Formula & Space group & Method & Result \\
\hline
cubic U$_{2}$KO$_{6}$ & Fm$\bar{3}$m, no. 225 & r²SCAN+U & unit cell volume 605.2 Å³; number of atoms in the cell 36 \\
tetragonal SiIn & I$\bar{4}$m2, no. 119 & DFT-PBE & cell volume V (4 atoms) 86.59 Å³ \\
orthorhombic Sn$_{2}$IrEu & Cmcm, no. 63 & DFT (r2SCAN) & unit cell volume 370.6 Å³; number of atoms in the cell 16 \\
tetragonal HgMg$_{4}$O$_{5}$ & I4/m, no. 87 & DFT (r2SCAN) & cell volume V 209.6 Å³; number of formula units Z 2 \\
Fe3Pt & P63/mmc & MEAM (force field) & conventional cell volume (16 atoms) 201.4 Å³; volume per atom 12.59 Å³ \\
Ag(BF4)F & P4/n & DFT-PBE & unit-cell volume (14 atoms) 193.9 Å³ \\
orthorhombic Co$_{2}$Mn$_{2}$N & Cmmm, no. 65 & DFT-PBE & cell volume (Z = 2) 103.9 Å³ \\
cubic Pt$_{3}$AgYb$_{4}$Sb$_{4}$ & P$\bar{4}$3m, no. 215 & DFT-PBEsol & unit cell volume 281.8 Å³; number of formula units Z 1 \\
tetragonal VSiW & I4mm, no. 107 & SCAN+rVV10 & cell volume V 81.46 Å³; number of formula units Z 2 \\
tetragonal Al$_{2}$LaMg & P4/mmm, no. 123 & rev-vdW-DF2 & cell volume (Z = 1) 94.21 Å³ \\
monoclinic Cd$_{3}$SbBrCl$_{2}$ & Pm, no. 6 & DFT-PBEsol & unit cell volume 231.5 Å³; number of formula units Z 1; volume per atom 33.07 Å³ \\
tetragonal InPd$_{5}$Br & P4/mmm, no. 123 & DFT-PBEsol & conventional cell volume 120.1 Å³; number of formula units Z 1; volume per atom 17.16 Å³ \\